Q: What does optB88-vdW give for Na2ZnSnSTe3 (Cm)?
A: The density of states within about 0.2 eV of the Fermi energy is 0.089 states/eV per atom.

Task: estimate the AM05 result for LaRh2Zn2B (P4/mmm).
Answer: density of states within about 0.2 eV of the Fermi energy 0.333 states/eV per atom

Task: estimate the HSE12s result for LaNiZn4 (P-6m2).
Answer: density of states within about 0.2 eV of the Fermi energy 0.467 states/eV per atom

Task: estimate the r2SCAN meta-GGA result for TiSi3NbC5 (P3m1).
Answer: density of states within about 0.2 eV of the Fermi energy 0.295 states/eV per atom

Q: What does r2SCAN meta-GGA give for Ni2AgSn (Ama2)?
A: The density of states within about 0.2 eV of the Fermi energy is 0.619 states/eV per atom.

Task: estimate the MS-B86bl result for Ca2Au4Zn3Ga (P-4m2) (uniaxially strained by -4.5% along [110], zero transverse strain) (remark: doubtful).
Answer: density of states within about 0.2 eV of the Fermi energy 0.393 states/eV per atom

Task: estimate the OFR2 result for Pd5Mn2Sb (I4/mmm) (remark: not the ground state).
Answer: density of states within about 0.2 eV of the Fermi energy 0.469 states/eV per atom, near-EF spin polarization 4.70 % and largest single-site spin moment (m_max) 3.889 Bohr magnetons

Task: estimate the DFT-LDA result for TaVW6 (Cmmm) (remark: doubtful).
Answer: density of states within about 0.2 eV of the Fermi energy 0.350 states/eV per atom

Q: What does r2SCAN meta-GGA give for a WB2(11-20) slab (R-3m) (t_film = 9.0 Å)?
A: The density of states within about 0.2 eV of the Fermi energy is 0.368 states/eV per atom.

Task: estimate the DFT (PBEsol) result for InAl3N2P2 (Cmm2) (with the lattice vectors of InAl3N2As2).
Answer: density of states within about 0.2 eV of the Fermi energy 0.207 states/eV per atom

Q: What does r2SCAN meta-GGA give for the (100) surface of Pd5Zn2Al (I4/mmm) (8.0 Å film)?
A: The density of states within about 0.2 eV of the Fermi energy is 0.326 states/eV per atom.

Task: estimate the HLE17 result for the (010) surface of CrCoP (Pnma) (7.0 Å film).
Answer: density of states within about 0.2 eV of the Fermi energy 0.523 states/eV per atom, near-EF spin polarization -8.34 % and largest single-site spin moment (m_max) 3.872 Bohr magnetons

Task: estimate the DFT (PBEsol) result for Sc2Cr2CSi2 (C2/m).
Answer: density of states within about 0.2 eV of the Fermi energy 0.383 states/eV per atom

Task: estimate the DFT (PBEsol) result for an YZn2Ga2(100) slab (I4/mmm) (t_film = 6.1 Å) (remark: doubtful).
Answer: density of states within about 0.2 eV of the Fermi energy 0.532 states/eV per atom

Task: estimate the r²SCAN+SOC result for W3As4 (I4/mmm) (with the lattice vectors of W3Si4).
Answer: density of states within about 0.2 eV of the Fermi energy 0.449 states/eV per atom

Q: What does DFT (PBEsol) give for LuCuSb2 (P4/nmm)?
A: The density of states within about 0.2 eV of the Fermi energy is 0.307 states/eV per atom.

Q: What does TASK give for CoNi3Pt2 (P3m1)?
A: The density of states within about 0.2 eV of the Fermi energy is 1.161 states/eV per atom, the near-EF spin polarization is -73.32 % and the largest single-site spin moment (m_max) is 2.049 Bohr magnetons.

Q: What does HSE06 hybrid DFT give for CoB (P-6m2)?
A: The density of states within about 0.2 eV of the Fermi energy is 0.170 states/eV per atom and the mean Fermi velocity ⟨vF⟩ is 3.373 10⁵ m/s.

Q: What does HISS give for InGa3N3As (Cm) (+3% biaxial (010) strain at constant perpendicular cell length)?
A: The density of states within about 0.2 eV of the Fermi energy is 0.027 states/eV per atom, the elastic strain energy is 27.78 meV atom⁻¹ and the mean in-plane stress σ∥ (positive = tensile) is 9.641 GPa.

Q: What does HSE06 hybrid DFT give for Ba2TlP2 (Cmc21) (remark: doubtful)?
A: The density of states within about 0.2 eV of the Fermi energy is 0.228 states/eV per atom.

Q: What does HSE06 hybrid DFT give for InSn3 (I-42d)?
A: The density of states within about 0.2 eV of the Fermi energy is 0.440 states/eV per atom.

Task: estimate the TM result for MgIr2In (Fm-3m).
Answer: density of states within about 0.2 eV of the Fermi energy 0.279 states/eV per atom and mean Fermi velocity ⟨vF⟩ 9.139 10⁵ m/s

Task: estimate the vdW-DF-cx result for PtTiCuAl3 (Pmm2).
Answer: density of states within about 0.2 eV of the Fermi energy 0.508 states/eV per atom

Q: What does DFT (PBEsol) give for a UHg2(11-20) slab (P6/mmm) (t_film = 7.6 Å)?
A: The density of states within about 0.2 eV of the Fermi energy is 2.033 states/eV per atom, the near-EF spin polarization is 54.36 % and the largest single-site spin moment (m_max) is 2.625 Bohr magnetons.